Calculated properties

compound & space group & case & functional & maximum spin magnetic moment on a single atom [Bohr magnetons] \\
\hline
SnNiTi & F$\bar{4}$3m, cubic & with the lattice vectors of HfNiSn & DFT (PBEsol) & 0.000 \\